Simulation summary

According to r²SCAN, Pt15Zn4Sn (P4/mmm) has an absorption of a small sphere in water (400 to 700 nm) of 12 μm²/μm³ and an absorption of a small sphere in water (700 to 1350 nm) of 4.3 μm²/μm³.

According to HSE, the (101) surface of V3B2 (P4/mbm) (5.3 Å film) has a density of states within about 0.2 eV of the Fermi level of 0.387 states/eV per atom.

At the r²SCAN+U shifted to the HSE06 gap level, monoclinic Sc₂Co₂Ca₅O₁₂ (C2) shows a refractive index at 589 nm (at 28° from c) of 2.12, a refractive index at 589 nm (along b) of 2.19 and a refractive index at 589 nm (at 33° from a) of 2.33.

At the r²SCAN level, trigonal ordered In₀.₅Al₀.₅BP₂ (P3m1) (-4.5% equibiaxial strain in (0001)) shows a strain normal to the (0001) plane of 1.736 %.

According to r²SCAN+rVV10, triclinic C₁₃H₁₈N₂O₄S (P1̄) has a nearest neighbours (C–H) of 1.08 Å, a nearest neighbours (C–O) of 1.21 Å, a nearest neighbours (C–N) of 1.32 Å, a nearest neighbours (C–C) of 1.38 Å and a nearest neighbours (O–S) of 1.45 Å.

At the revTPSS level, trigonal ZrLiCsF₆ (P312) (+1.5% equibiaxial strain in (0001)) shows a hole mass (harmonic mean over directions) of 2.804 m_e.

According to r²SCAN, hexagonal RuV₃Hf₂ (P6₃/mmc) has an electrons per atom (filled shells, Hf 5d) of 3.1, a band centre from the Fermi level (filled shells, Hf 5d) of -1.56 eV, an electrons per atom (filled shells, V 3d) of 3.9, a band centre from the Fermi level (filled shells, V 3d) of -1.36 eV, an electrons per atom (filled shells, Ru 4d) of 7.3 and a band centre from the Fermi level (filled shells, Ru 4d) of -2.90 eV.

At the r²SCAN+rVV10 shifted to the HSE06 gap level, tetragonal InRbCl₂F₂ (P4/mmm) shows a refractive index at long wavelengths of 1.59, an electronic permittivity of 2.53, a refractive index at 589 nm of 1.61, a birefringence at long wavelengths of 0.097, a birefringence at 589 nm of 0.107 and a Abbe number of 47.

According to r²SCAN, tetragonal Zn₃Li₄S₅ (I4̄m2) has a volume of 17.3 Å³/atom.

According to r²SCAN, NiMnSe2 (P-3m1) (at 600 K) has a lattice thermal conductivity (a) of 1.8 W/(m K), a lattice thermal conductivity (b) of 1.8 W/(m K) and a lattice thermal conductivity (c) of 2.0 W/(m K).

At the r²SCAN level, tetragonal GaPt₂Ti₂Sb (I4̄2d) shows an elastic constant (C11) of 214 GPa, an elastic constant (C12) of 123 GPa, an elastic constant (C13) of 122 GPa, an elastic constant (C33) of 211 GPa, an elastic constant (C44) of 75.6 GPa and an elastic constant (C66) of 75.5 GPa.

According to r²SCAN, rhombohedral Mo₉Rb₂S₁₁ (R3̄c) has an interband ε2 (0.5 eV) of 9.7, an interband ε2 (0.75 eV) of 6.4, an interband ε2 (1 eV) of 4.7, an interband ε2 (1.25 eV) of 5.7, an interband ε2 (1.5 eV) of 3.6 and an interband ε2 (2 eV) of 6.3.

At the r²SCAN level, orthorhombic SnZnIrCa (Amm2) shows a states at Fermi level with spin-orbit coupling of 0.47 per eV per atom.

At the r²SCAN+rVV10 level, monoclinic C₁₀H₈Br₂CdCl₂N₂ (P2₁/c) shows a mean electron effective mass of 5.10 m_e.

At the HSE level, triclinic PuFeF₆ (P1̄) shows a sizes of the largest moments within atomic spheres (Pu) of 3.96 μB and a sizes of the largest moments within atomic spheres (Fe) of 3.88 μB.

According to r²SCAN+rVV10, hexagonal ordered W₀.₇₅Mo₀.₂₅Te₀.₅Se₁.₅ (P6̄m2) has a bulk modulus of 49 GPa.

At the r²SCAN level, Y2Ni12Si7 (P-6) shows an interband ε2 (0.5 eV) of 94, an interband ε2 (0.75 eV) of 65, an interband ε2 (1 eV) of 45, an interband ε2 (1.25 eV) of 27, an interband ε2 (1.5 eV) of 22 and an interband ε2 (2 eV) of 15.

At the r²SCAN+rVV10 with HSE06 band edges level, Pnma SrCaGe(001) on Imm2 SrSi6N8(010) shows a valence offset (film less substrate) of 2.73 eV and a conduction offset (film less substrate) of -0.86 eV.

According to r²SCAN, monoclinic AuSc₄AsTe₂ (P2/m) has a formation energy of -1.23 eV/atom.

According to r²SCAN, PbGe3SSe3 (Cm) (remark: doubtful: it relaxed to a cell whose proportions differ from the given one's by over 8%) has a lowest optical phonon at the zone centre (negative if imaginary) of 52.31 cm⁻¹.

At the DFT-LDA level, hexagonal Ba₃Na₃AsSb₂ (P6̄2m) shows a lowest optical phonon at the zone centre (negative if imaginary) of 73.02 cm⁻¹.

According to r²SCAN+rVV10, Sr3GeTe4 (Pmn21) has a mean electron effective mass of 0.38 m_e.

According to r²SCAN, isokite (CaMgPO₄F) (T/K = 300) has a lattice thermal conductivity within one 100 nm grain (a) of 2.0 W/(m K), a lattice thermal conductivity within one 100 nm grain (b) of 2.1 W/(m K) and a lattice thermal conductivity within one 100 nm grain (c) of 1.9 W/(m K).

At the r²SCAN+rVV10 level, triclinic C₂₆H₂₀B₂Br₂N₄O₄ (P1̄) shows a hole mass (at 17° from the normal to the ac plane) of 2.3 m_e, a hole mass (at 7° from [10−1]) of 5.5 m_e and a hole mass (at 29° from [1−10]) of 13 m_e.